With DFT (r2SCAN), we obtain for CsAuC2 [P4/mmm] a field gradient Vzz (Cs) of 14.5 ×10²¹ V/m², a field gradient's asymmetry (Cs) of 0.00, a quadrupole coupling size (Cs) of 1.20 MHz, a highest NQR line (Cs) of 0.258 MHz and a field gradient's asymmetry (C) of 0.00.
With DFT (r2SCAN), we obtain for Pr2Co6Al19 [C2/m, monoclinic] a wavelength (dip in reflectance) of 460 nm and a reflectance (dip in reflectance) of 50 %.
With r2SCAN+rVV10, we obtain for TmAgTe2 [P-3m1] an electrons per atom (filled shells, Ag 4d) of 9.9, a band centre from the valence band top (filled shells, Ag 4d) of -4.15 eV, an electrons per atom (filled shells, Tm 5d) of 2.0, an electrons per atom (filled shells, Te 5s) of 1.7, a band centre from the valence band top (filled shells, Te 5s) of -11.21 eV and an electrons per atom (filled shells, Te 5p) of 4.6.
Calculations on RbYHgI6 [P312, trigonal] with r2SCAN+rVV10 yield a mean Bader basin volume (Rb) of 30.3 Å³, a mean Bader basin volume (Y) of 16.0 Å³, a mean Bader basin volume (Hg) of 23.1 Å³ and a mean Bader basin volume (I) of 53.9 Å³.
With r2SCAN+U, we obtain for Cs3UI6 [P42/m, tetragonal] an energy above hull of 0.0 meV/atom and a density of 4.61 g/cm³.
Calculations on CsRb2KV2O7 [C2/m, monoclinic] with DFT (r2SCAN) yield a field gradient Vzz (Cs) of -10.5 ×10²¹ V/m², a field gradient's asymmetry (Cs) of 0.97, a quadrupole coupling size (Cs) of 0.868 MHz, a highest NQR line (Cs) of 0.167 MHz, a field gradient Vzz (Rb) of -2.82 ×10²¹ V/m² and a field gradient's asymmetry (Rb) of 0.42.
With DFT (r2SCAN), we obtain for YPuAs2 [R-3m] an electrons per atom (filled shells, Y 4d) of 1.9, an electrons per atom (filled shells, Pu 6d) of 2.2, an electrons per atom (filled shells, Pu 5f) of 5.3, a band centre from the Fermi level (filled shells, Pu 5f) of -0.97 eV, an electrons per atom (filled shells, As 4s) of 1.4 and a band centre from the Fermi level (filled shells, As 4s) of -10.28 eV.
With r2SCAN+rVV10, we obtain for TlOsOBr4 [C2/m, monoclinic] a unscreened plasma energy of free electrons of 2.29 eV, a least unscreened plasma energy over polarisations of 0.87 eV, a lowest plasmon of 2.94 eV, a width of clear window above plasmon of 0.00 eV, a sunlight absorbed by an opaque piece of 67 % and a daylight through a 10 nm film of 76 %.
Calculations on white tin (Sn) (+1% uniaxial strain along [001]) with hybrid DFT (HSE06) yield a lowest optical phonon at the zone centre (negative if imaginary) of 48.60 cm⁻¹.
With DFT (r2SCAN), we obtain for Zn3AsP [P21/m, monoclinic] a bulk modulus of 40 GPa.
With r2SCAN+rVV10 with HSE06 band edges, we obtain for BaCu2O2(001) grown on cubic cadmium sulfide (100) a valence offset (film less substrate) of 0.356 eV and a conduction offset (film less substrate) of 0.830 eV.
Calculations on V5Pd [Cmmm] (at 4.5 GPa) with DFT (r2SCAN) yield a lattice constant a of 4.344 Å, a lattice constant b of 12.19 Å, a lattice constant c of 2.978 Å, a density of 7.603 g/cm³, a mean distance to the nearest neighbour of 2.482 Å and a shortest distance from Pd to its first shell of neighbours of 2.619 Å.
With hybrid DFT (HSE06), we obtain for Na5FeCl8 [Cmmm, orthorhombic] a calculated least direct gap of 3.24 eV.
With r2SCAN + spin-orbit coupling, we obtain for TiAuGa [F-43m, cubic] a valence split off energy of 0.48 eV, a valence spin splitting of 0.00 meV, a conduction spin splitting of 17 meV and a conduction spin splitting coefficient α of 0.29 eV Å.
Calculations on C8HN4O2Rb [P21/c, monoclinic] with r2SCAN+rVV10 yield a field gradient Vzz (Rb) of -1.28 ×10²¹ V/m², a field gradient's asymmetry (Rb) of 0.93, a quadrupole coupling size (Rb) of 4.13 MHz, a highest NQR line (Rb) of 2.35 MHz, a field gradient Vzz (H) of 3.36 ×10²¹ V/m² and a field gradient's asymmetry (H) of 0.13.
Calculations on Lu2Se2S [Immm, orthorhombic] with r2SCAN+rVV10 yield a lattice thermal conductivity along a at 300 K by the Boltzmann equation in r2SCAN of 10.99 W/(m K), a lattice thermal conductivity along b at 300 K by the Boltzmann equation in r2SCAN of 8.99 W/(m K), a lattice thermal conductivity along c at 300 K by the Boltzmann equation in r2SCAN of 4.46 W/(m K), a free path beyond which half of the heat is carried at 300 K by the Boltzmann equation in r2SCAN of 56.0 nm, a mean lattice thermal conductivity with one isotope of each element at 300 K by the Boltzmann equation in r2SCAN of 8.24 W/(m K) and a share of the heat-carrying phonons' scattering that is by four-phonon collisions at 300 K by the Boltzmann equation in r2SCAN of 7.2 %.
With r2SCAN+U, we obtain for CsU2O6 [Imma, orthorhombic] a bulk modulus of 76 GPa.
Calculations on silicon carbide (110) [F-43m] grown on lutetium oxide (110) with r2SCAN+rVV10 with HSE06 band edges yield a valence offset (film less substrate) of 2.36 eV and a conduction offset (film less substrate) of -1.13 eV.
Calculations on Ge0.17Si0.21Te0.62 glass with r2SCAN+rVV10 (remark: a learned potential made the glass) yield a density of 4.785 g/cm³, a Young's modulus of 22.183 GPa, a mean coordination of 2.757, a mean bond length of 2.591 Å and a formation energy of 0.036 eV/atom.
With DFT (r2SCAN), we obtain for TiNbMo4 [Cmmm, orthorhombic] a mean Bader basin volume (Ti) of 10.3 Å³, a mean Bader basin volume (Nb) of 15.4 Å³ and a mean Bader basin volume (Mo) of 17.6 Å³.
Calculations on C14H15BrN2O4 [P21, monoclinic] with r2SCAN+rVV10 yield an electron mass (along b) of 1.8 m_e and an electron mass (along a) of 1.8 m_e.
Calculations on interstitial Sn (Sn(i)) in Ca6SnO8 [Fm-3m, cubic] with hybrid DFT (HSE06) yield a transition level above valence band (+4/+2) of 2.05 eV, a transition level below conduction band (+4/+2) of 2.86 eV, a transition level above valence band (+2/0) of 4.11 eV, a transition level below conduction band (+2/0) of 0.80 eV, a transition level above valence band (0/-1) of 4.88 eV and a transition level below conduction band (0/-1) of 0.03 eV.
Calculations on PbSiN2 [I-42d, tetragonal] (on the lattice of CaSiN2) with DFT (r2SCAN) yield a lowest optical phonon at the zone centre (negative if imaginary) of -243.6 cm⁻¹.
With r2SCAN+rVV10, we obtain for C7H13ClOPdS [P-1, triclinic] a mean Bader basin volume (Pd) of 18.9 Å³, a mean Bader basin volume (H) of 6.2 Å³, a mean Bader basin volume (C) of 8.8 Å³, a mean Bader basin volume (O) of 17.5 Å³, a mean Bader basin volume (S) of 19.4 Å³ and a mean Bader basin volume (Cl) of 26.4 Å³.
With DFT (r2SCAN), we obtain for Nb4VW3 [Pmmn] a calculated band gap of 0.00 eV.
With DFT (r2SCAN), we obtain for Ca2SnN [Cmcm, orthorhombic] a mean Bader charge (Ca) of 1.38 e, a mean Bader charge (Sn) of -0.76 e and a mean Bader charge (N) of -2.00 e.
With r2SCAN+rVV10, we obtain for P63/mmc Tc(10-10) on F-43m ZnTe(110) a shortest distance across of 2.54 Å and an interface dipole of 0.36 eV.
With DFT (r2SCAN), we obtain for BaAl2Si2 [Pnma] an elastic constant (C44) of 38.3 GPa, an elastic constant (C55) of 40.3 GPa and an elastic constant (C66) of 47.2 GPa.
With r2SCAN+rVV10, we obtain for RhGe2Te2Se2 [C2/m, monoclinic] a permittivity at 633 nm (ε1) of 11 and a permittivity at 633 nm (ε2) of 21.
Calculations on HfMn6Ge6 [P6/mmm, hexagonal] with DFT (r2SCAN) yield a volume of 14.0 Å³/atom.
Calculations on Cu substituting for Ge in β-Ge3N4 [P63/m] (1 in 18) with DFT (r2SCAN) yield a calculated widest gap near the Fermi level of 1.794 eV and a calculated gap between filled and empty levels of 0.161 eV.
With DFT (r2SCAN), we obtain for ZrVGa2 [Pnma, orthorhombic] a volume of 16.8 Å³/atom.